Simulation summary

According to DFT-PBEsol, monoclinic CuHg2AlTe4 in Cm, no. 8 (remark: without LO-TO splitting) has a highest-frequency Γ mode without LO–TO splitting of 305 cm⁻¹. At the r²SCAN + spin-orbit coupling level, electrons in BaSrAuN in Cmcm (remark: The undoped crystal's own electrons and holes change the coefficient by 10 μV/K or more up to 10¹⁸ per cm³ at 300 K, up to 10²⁰ at 600 K and up to 10²⁰ at 900 K, and the second set's often at heavier doping and lower temperature too. Those values hang on the gap, and on giving electrons and holes the same relaxation time. r2SCAN usually makes a gap too narrow) shows a 600 K Seebeck coefficient when doped to 1e+18 carriers per cubic centimeter of -64 μV/K, a 600 K Seebeck coefficient when doped to 1e+19 carriers per cubic centimeter of -115 μV/K, a 600 K Seebeck coefficient when doped to 1e+20 carriers per cubic centimeter of -164 μV/K and a 600 K Seebeck coefficient when doped to 1e+21 carriers per cubic centimeter of -49 μV/K. According to r²SCAN+rVV10, C24H36N2O4S2 in P-1 has a m* of holes at 2° from the a-axis of 10 mₑ. At the r²SCAN+rVV10 level, Ag3At2Cl in Imm2 shows an average net Bader charge per Ag atom of 0.38 e, an average net Bader charge per At atom of -0.26 e and an average net Bader charge per Cl atom of -0.62 e. According to DFT-r2SCAN, Y4CuAl3 in P4/mmm has a shear modulus of 38.7 GPa, an E-modulus of 97.4 GPa, a lateral contraction ratio ν of 0.26, a theoretical density of 4.55 g/cm^3, a bulk modulus of 67.6 GPa and an A^U of 1.8. According to r²SCAN+U+rVV10, monoclinic EuFe2Br8 in C2/m, no. 12 has a largest magnetic moment from the spin density integrated over an atomic sphere of 6.67 μB. According to DFT-HSE06, monoclinic Cu2GeO3 in Cc, no. 9 has a computed Eg of 1.55 eV. According to DFT-r2SCAN, NASICON-type TlTi2(PO4)3 has a shear modulus of 61.9 GPa, an E-modulus of 160 GPa, a lateral contraction ratio ν of 0.29, a theoretical density of 4.09 g/cm^3, a bulk modulus of 125 GPa and an A^U of 0.55.